DFT results

InSb4F13 [I-4]
functional: r2SCAN
D_calc: 4.72 g/cm³

CoTh6Cl15 [Im-3m]
functional: r2SCAN+rVV10
volume per atom: 31 Å³/atom

Ni-Ag-Cu compound NiAgCu2 [P4mm]
functional: r2SCAN
formation energy from the elements: 0.1 eV atom⁻¹

ordered Hg0.2Zn0.8S0.2Se0.8 [R3m]
functional: PET-OMat-S (machine-learned potential)
softest optical mode frequency at q = 0 (negative if unstable): 24.93 1/cm
lattice thermal conductivity (κ_xx + κ_yy + κ_zz)/3 at 300 K: 1.744 W m-1 K-1
lattice thermal conductivity κ_⊥ (normal to c) at 300 K: 2.256 W m-1 K-1
lattice contribution to the c-axis thermal conductivity at 300 K: 0.721 W m-1 K-1
average κ_L at 300 K (isotopically pure): 1.791 W m-1 K-1

ZrCr2/SiGe(110) metal-semiconductor junction
functional: r2SCAN
interface energy per unit area: -0.29 J m-2

copper indium fluoride (CuIn2F8) [C2/m]
functional: r2SCAN
distance to the convex hull: 31 meV/atom
cohesive energy of the solid: 3.94 eV atom⁻¹
D_calc: 5.33 g/cm³

Zr2Ru [I4/mmm]
functional: r2SCAN
Zr 4d partial density of states at the Fermi level per eV per Zr atom: 0.81
Ru 4d partial density of states at the Fermi level per eV per Ru atom: 0.61

RbLi2(OH)3 [P21/m]
functional: r2SCAN
valence-band separation E_v1 − E_v2: 0.00 eV

yttrium scandium sulfide (Y2Sc3S6) [C2/m]
functional: r2SCAN
optical absorption per unit volume of a small spherical particle in water between 400 and 700 nm: 15 μm²/μm³
optical absorption per unit volume of a small spherical particle in water between 700 and 1350 nm: 28 μm²/μm³

erbium gallium telluride (Er2GaTe) [Cmcm]
functional: Boltzmann equation in r2SCAN
r2SCAN BTE coherent share of κ_lat at 300 K: 2.16 %
mean fractional phonon linewidth at T = 300 K from r²SCAN Boltzmann transport calculations: 1.06 %

Sn5Te4S [I4/mmm], 119Sn Mössbauer spectrum
functional: r2SCAN+rVV10
average isomer shift relative to CaSnO3 or SnO2: 3.54 mm/s

Ca-Rh-Ag compound Ca8RhAg2 [C2/m]
functional: r2SCAN
electron count per formula unit in the interstitial region: 0.33